[HSE12s] lanthanum indium nitride (La9In3N2) (P-3m1): DOS near E_F (about ±0.4 eV) = 0.653 states/eV per atom
[r2SCAN+D3(BJ)] intermetallic LaPd2Au (Pmma): DOS near E_F (about ±0.4 eV) = 0.357 states/eV per atom
[DFT-PBEsol] Pt3AgO6 (Cmmm) (remark: doubtful): DOS near E_F (about ±0.4 eV) = 0.364 states/eV per atom
[GFN1-xTB (tight binding)] Pt2Zr2Se7Te (P3m1) (remark: doubtful: it relaxed to a cell whose proportions differ from the given one's by over 8%): DOS near E_F (about ±0.4 eV) = 1.060 states/eV per atom
[DFT-HSE06] intermetallic VNi7 (P-6m2), neutral missing nickel atom (Va_Ni) (site 2 of 3), calculated in a cell of 24 atoms: DOS near E_F (about ±0.4 eV) = 0.743 states/eV per atom
[DFT-r2SCAN] Al2B2PSb2As (Cm): DOS near E_F (about ±0.4 eV) = 0.093 states/eV per atom, ΔH_mix relative to Al2B2PAs3 (Cm) and Al2B2PSb3 (Cm) = 87.80 meV atom⁻¹
[DFT-r2SCAN] Ti3ZrGe3Si5 (P2), arsenic-on-germanium substitution (As_Ge) (next to 2 Ge, 3 Si, 3 Ti and 2 Zr), 1 in every 9 substituted: DOS near E_F (about ±0.4 eV) = 0.331 states/eV per atom
[DFT-r2SCAN] intermetallic ScMn2Ga5 (I4/mmm), (100)-layered antiferromagnetic order: DOS near E_F (about ±0.4 eV) = 0.510 states/eV per atom, largest on-site spin moment = 3.233 Bohr magnetons
[DFT-r2SCAN] Ga2Al3O8 (C2/m): DOS near E_F (about ±0.4 eV) = 0.382 states/eV per atom
[DFT (LDA)] intermetallic NbRuCoAl (F-43m): DOS near E_F (about ±0.4 eV) = 0.848 states/eV per atom, spin polarization ratio near the Fermi energy = 13.06 %, largest on-site spin moment = 0.378 Bohr magnetons
[DFT-HSE06] intermetallic CuCo2Al3 (I4/mmm), shear strain of +6.75% between the [100] and [001] directions: DOS near E_F (about ±0.4 eV) = 0.307 states/eV per atom, energy difference ΔE with respect to the unstrained lattice = 22.61 meV atom⁻¹, τ_shear = 9.178 GPa
[MS-PBEl] intermetallic CuRuTa2 (P4/mmm): DOS near E_F (about ±0.4 eV) = 0.851 states/eV per atom
[optPBE-vdW] intermetallic MgLaCu2Ga2 (C2/m), neutral missing lanthanum atom (v_La), calculated in a cell of 24 atoms: DOS near E_F (about ±0.4 eV) = 0.528 states/eV per atom
[rev-vdW-DF2] gold tin antimonide (AuSn3Sb2) (I4/mmm): DOS near E_F (about ±0.4 eV) = 0.458 states/eV per atom
[OFR2] lutetium silver oxide (LuAg7O12) (Im-3): DOS near E_F (about ±0.4 eV) = 0.349 states/eV per atom
[N12] La2CoNiO5 (P-1): DOS near E_F (about ±0.4 eV) = 0.402 states/eV per atom, spin polarization ratio near the Fermi energy = -60.02 %, largest on-site spin moment = 1.239 Bohr magnetons
[DFT-PBEsol] ZnZrBi (P4/nmm): DOS near E_F (about ±0.4 eV) = 0.484 states/eV per atom, highest phonon frequency at q = 0 for the cell used in the calculation = 237.7 1/cm
[r2SCAN+SOC] vanadium molybdenum nitride (VMoN2) (P-6m2), antimony-on-vanadium substitution (Sb_V), 1 in every 9 substituted: DOS near E_F (about ±0.4 eV) = 0.468 states/eV per atom
[DFT-HSE06] intermetallic BaRh2In9 (P6/mmm), cadmium-on-indium substitution (Cd_In) (10-fold site), 1 in every 18 substituted: DOS near E_F (about ±0.4 eV) = 0.204 states/eV per atom
[DFT-HSE06] Hf2TiPt2Ni2As4 (Pm): DOS near E_F (about ±0.4 eV) = 0.194 states/eV per atom
[DFT (LDA)] Ba3SrSi6 (Amm2): DOS near E_F (about ±0.4 eV) = 0.484 states/eV per atom
[HISS] tantalum gallium carbide (Ta10Ga6C) (P-31m), neutral interstitial oxygen atom (O_i), calculated in a cell of 34 atoms: DOS near E_F (about ±0.4 eV) = 0.236 states/eV per atom
[DFT-r2SCAN] intermetallic CaZrBi2 (C2/m): DOS near E_F (about ±0.4 eV) = 0.267 states/eV per atom
[DFT (LDA)] lithium rhenium tungsten sulfide (Li4ReWS6) (R-3), superlattice with 1/1 periodicity: DOS near E_F (about ±0.4 eV) = 0.499 states/eV per atom